Calculated properties

HSE06 predicts that Li2CdGeS3Se (Cm) has a cell volume V of 351.9 Å³, a number of atoms in the cell of 16 and a volume per atom of 21.99 Å³.